GaBAsSb [Immm] / DFT-PBEsol / cell volume V (Z = 2): 145.2 Å³
TiPtCu4 [No. 216] / DFT (r2SCAN) / cell volume V: 303.6 Å³ / number of atoms in the cell: 24
BaScGa8 [No. 12] / DFT-PBEsol / cell volume V: 401.4 Å³ / number of atoms in the cell: 20 / volume per atom: 20.07 Å³
rock-salt CaO [Fm-3m] / revTPSS / cell volume V: 112.5 Å³ / number of formula units Z: 4 / volume per atom: 14.06 Å³
RbFeMo2O8 [No. 164] / r2SCAN+D4 / cell volume V: 206.5 Å³ / number of atoms in the cell: 12 / volume per atom: 17.21 Å³
AgAu [No. 51] / DFT (r2SCAN) / cell volume V: 69.78 Å³ / number of atoms in the cell: 4
orthorhombic La2TiO5 / PET-OMat-S+D3(BJ) (machine-learned potential) / cell volume V: 491.8 Å³ / number of formula units Z: 4 / volume per atom: 15.37 Å³
Ti3Fe2Zn [No. 123] / DFT (LDA) / cell volume V (6 atoms): 76.95 Å³
La2Pd2In [No. 127] / MACE-MPA-0 (machine-learned potential) / cell volume V: 253.2 Å³ / number of formula units Z: 2 / volume per atom: 25.32 Å³
Sr2Rh [No. 225] / TM / cell volume V: 384.5 Å³ / number of formula units Z: 4
Rb3Ta2AsS11 [No. 9] / hybrid DFT (HSE06) / cell volume V: 1914 Å³ / number of formula units Z: 4
Cs2SrH4 [No. 139] / OFR2 / cell volume V: 352.8 Å³ / number of formula units Z: 2
Al2Cu [No. 164] / SevenNet-l3i5 (machine-learned potential) / cell volume V: 43.86 Å³ / number of atoms in the cell: 3
LaSb2 [No. 64] / DFT-PBEsol / cell volume V: 707.8 Å³ / number of atoms in the cell: 24 / volume per atom: 29.49 Å³
InAlN2 [No. 31] / LAK / cell volume V: 104.3 Å³ / number of formula units Z: 2 / volume per atom: 13.04 Å³
HfPd5Zn [No. 123] / PET-OMat-S (machine-learned potential) / cell volume V (7 atoms): 115.7 Å³ / volume per atom: 16.53 Å³